DFT results

Formula & Symmetry & Method & Result \\
\hline
V2Sn3S2Se8 & P3m1 & PBE+D3(BJ) & unit cell volume (15 atoms) 336.9 Å³; volume per atom 22.46 Å³ \\
AlWSeS3 & Amm2 & PBEsol & conventional cell volume 232.0 Å³; number of atoms in the cell 12; volume per atom 19.33 Å³ \\